Computed values

[r2SCAN+rVV10] K2NaAs (space group P63/mmc): net magnetic moment = 0.00 μB/formula unit